First-principles data

With mTASK, we obtain for As1 O4 V1 (I41/amd) a hole conductivity effective mass (directional harmonic mean) of 0.473 m₀.
Calculations on Ag1 Al1 S3 Sn1 Te1 (P1) with MACE-MPA-0+D3(BJ) (machine-learned potential) yield a mean atomic volume of 26 A^3/atom.